- PrPdHg5 [P4/mmm], (001) surface: r2SCAN γ_surf 0.59 J m-2
- Mg3PdAu2 [P4/mmm]: r2SCAN reflectivity for light of wavelength 450 nm 79 %, reflectivity for light of wavelength 550 nm 80 %, reflectivity for light of wavelength 633 nm 81 %, reflectivity for light of wavelength 650 nm 80 %
- C₇H₆HgI₂N₂ [P2₁/c]: r2SCAN+rVV10 formation energy relative to the convex hull 185 meV atom⁻¹, E_coh 4.59 eV per atom, density 3.61 g/cm3, formation enthalpy with spin-orbit coupling -0.082 eV per atom
- VNbN₂ [Imm2]: PBEsol lattice constant a 2.846 Å, b 5.490 Å, unit cell dimension c 4.904 Å, density 7.449 g/cm3, mean NN distance 2.116 Å, minimum first-shell distance around Nb 2.121 Å
- BiSbTe₃ [R3m], hydrogen interstitial defect, in the growth that favours it most: r2SCAN+rVV10 with HSE06 band edges (remark: further charges may be stable) energy of formation for net charge +1 with the electron chemical potential at the VBM 1.22 eV, energy of formation for net charge -1 with the electron chemical potential at the VBM 2.45 eV
- ZrPtCuSi2 [I-4m2]: r2SCAN Zr 4d PDOS at EF (states/eV/Zr atom) 0.60, Pt 5d PDOS at EF (states/eV/Pt atom) 0.14, Cu 3d PDOS at EF (states/eV/Cu atom) 0.075, Si 3p PDOS at EF (states/eV/Si atom) 0.12
- La₂GeTe [R3̄m]: r2SCAN+rVV10 real relative permittivity (n² − k²) at 633 nm 6.1, imaginary relative permittivity (2nk) at 633 nm 7.0
- spinel Sc₂CdSe₄, scandium interstitial, in the growth that favours it most: r2SCAN+rVV10 with HSE06 band edges (remark: further charges may be stable) energy of formation for net charge +3 with the electron chemical potential at the VBM -1.51 eV, energy of formation for net charge +2 with the electron chemical potential at the VBM -0.49 eV, energy of formation for net charge +1 with the electron chemical potential at the VBM 0.64 eV, energy of formation for net charge 0 with the electron chemical potential at the VBM 1.99 eV
- ZnCuMg₅ [P4/mmm]: r2SCAN wavelength of the dip in R(λ) 720 nm, reflectivity at the dip 71 %
- CrMnTiO₆ [P312], +2.4% shear strain between [0001] and [1-100]: HSE06 (remark: not the ground state) computed bandgap 1.78 eV
- Pu₂AcCs₂O₇ [P1]: r2SCAN formation energy -2.96 eV per atom
- MnIr(110)/Sm₂O₂Te(102) stack: r2SCAN+rVV10 (remark: this method failed a lab check: work of separation) interfacial work of separation 1.62 J m-2
- MgMo5O8 [P21/c]: r2SCAN magnetization M 0.00 μB/atom
- AgTeSeBr [P2₁/c]: r2SCAN+rVV10 Ag 4d orbital occupancy per atom 9.9, occupied Ag 4d band center relative to the valence band maximum -3.10 eV, Te 5s orbital occupancy per atom 1.9, occupied Te 5s band center relative to the valence band maximum -10.92 eV, Te 5p orbital occupancy per atom 3.8, occupied Te 5p band center relative to the valence band maximum -2.99 eV
- ordered MgHf₀.₅Zr₀.₅N₂ [P2/m], conduction electrons: r2SCAN with spin–orbit coupling max. power factor/τ (T = 300 K) 10 ×10¹⁰ W/(m K² s), max. power factor/τ (T = 600 K) 29 ×10¹⁰ W/(m K² s), max. power factor/τ (T = 900 K) 53 ×10¹⁰ W/(m K² s)
- AlZnMg₂ [P2₁/m], P21/m order with 0% unlike pairs: r2SCAN electronic DOS in a window of about ±0.4 eV centered on the Fermi energy 0.328 states/eV per atom, energy relative to the ordered Amm2 structure 13.05 meV atom⁻¹
- BaSeO3 [P21/m]: r2SCAN Pugh's ratio B/G 1.90, longitudinal acoustic velocity 4.13 km/s, vt 2.30 km/s, average sound velocity 2.56 km/s, θD 294 K, κL,min 0.72 W m-1 K-1
- Al₂NP [R3m], (112̄0) face, 3.5 Å film: LAK conduction band minimum below the vacuum level 2.92 eV
- AlKAs₂O₇ [P1̄]: r2SCAN electron effective mass along a direction 15° from [110] 0.48 m_0, electron effective mass along a direction 9° from [011] 0.50 m_0, electron effective mass along a direction 16° from [11̄1] 0.59 m_0
- Ti4TaC5 [I4/m]: r2SCAN percent change in lattice parameter a per 1% change in volume 0.33, relative change in cell parameter c (%) for a relative volume change of 1% 0.33
- ordered Cd₀.₈₇₅Zn₀.₁₂₅Te [F4̄3m], (210) face, terminated by 2 Te (out of 3 Te), with Cd₃Zn beneath, from the bulk band edges: HSE06 VBM depth below vacuum 6.10 eV
- AlY₃C [Pm3̄m], conduction electrons: HSE06 with spin–orbit coupling max. power factor/τ (T = 300 K) 3.3 ×10¹⁰ W/(m K² s), max. power factor/τ (T = 600 K) 12 ×10¹⁰ W/(m K² s), max. power factor/τ (T = 900 K) 22 ×10¹⁰ W/(m K² s)
- Ba5Sb3F [I4/mcm]: r2SCAN+rVV10 shifted to the HSE06 gap computed absorption edge offset above Eg 0.18 eV, absorption threshold for vertical transitions at α = 10 μm⁻¹ 1.74 eV, absorption coefficient at 589 nm from direct transitions 20 per μm, ideal solar cell efficiency for a 0.5 μm thick absorber with direct absorption only 26.9 %
- Rh₂NiSr₄C₅ [C2/m]: r2SCAN 11 component of the elastic stiffness tensor in Voigt notation 118 GPa, 12 component of the elastic stiffness tensor in Voigt notation 34.7 GPa, 13 component of the elastic stiffness tensor in Voigt notation 85.9 GPa, 22 component of the elastic stiffness tensor in Voigt notation 130 GPa, 23 component of the elastic stiffness tensor in Voigt notation 40.3 GPa, 33 component of the elastic stiffness tensor in Voigt notation 106 GPa